BEEF-vdW gives kravtsovite (Ag2PdS) (compare: mixture) an energy of formation ΔE_f at the BEEF-vdW level of -0.133 eV/atom, a BEEF-vdW ensemble spread in E_form of 0.068 eV/atom, an uncertainty in the energy above the competing-phase mixture of 60 meV/atom and an ensemble probability of stability against decomposition into its competing phases of 28 %.